Computed values

r2SCAN + SOC run on AgMgTe3Y (space group P21/m), holes (remark: The undoped crystal's own electrons and holes change the coefficient by 10 μV/K or more up to 10¹⁸ per cm³ at 600 K and up to 10¹⁹ at 900 K, and the second set's often at heavier doping and lower temperature too. Those values, of which some even have their sign reversed, hang on the gap, and on giving electrons and holes the same relaxation time. r2SCAN usually makes a gap too narrow. HSE06 gives these bands a gap of 0.89 eV) finished: Seebeck coefficient at 300 K (doping 1e+18 per cm³) = 408 μV/K, Seebeck coefficient at 300 K (doping 1e+19 per cm³) = 220 μV/K, Seebeck coefficient at 300 K (doping 1e+20 per cm³) = 91 μV/K, Seebeck coefficient at 300 K (doping 1e+21 per cm³) = 39 μV/K
r2SCAN run on LaNpO8Y2 (space group P2/m) finished: volume = 13 Å³/atom